monoclinic Zr2SeTe2S (Cm) by rVV10 → unit-cell volume (24 atoms) 682.8 Å³
rock-salt VC (Fm-3m) by r2SCAN → unit cell volume (8 atoms) 71.20 Å³
monoclinic Ti2RuO6 (P21/c) by LAK → unit cell volume (18 atoms) 193.7 Å³, volume per atom 10.76 Å³
rhombohedral Rh4As4Te3Se (R3) by PBEsol → volume of the unit cell (hexagonal axes) 680.8 Å³, number of formula units Z 3
orthorhombic ordered Cd0.75Zn0.25S (Amm2) by Stillinger-Weber (force field) → volume of the conventional unit cell 376.2 Å³, number of atoms in the cell 16
Sc5Ru (P-1) by r2SCAN → conventional cell volume (Z = 1) 133.0 Å³
PdSn (Pnma) by r2SCAN → volume of the conventional unit cell 155.8 Å³, number of formula units Z 4
La4O5 (P-3m1) by r2SCAN+rVV10 → unit cell volume 1148 Å³, number of formula units Z 7
rhombohedral Pd20Sb7 (R-3) by r2SCAN → cell volume V (hexagonal axes, Z = 3) 1344 Å³
tetragonal PbP (P4/mmm) by PBEsol → unit cell volume (2 atoms) 48.63 Å³, volume per atom 24.31 Å³
tetragonal MgCoPCl (I-4m2) by MACE-MPA-0 (machine-learned potential) (remark: not the ground state) → volume of the conventional unit cell 299.0 Å³, number of formula units Z 4, volume per atom 18.69 Å³
Ca4N2BrF (Pm) by r2SCAN → unit cell volume 155.1 Å³, number of formula units Z 1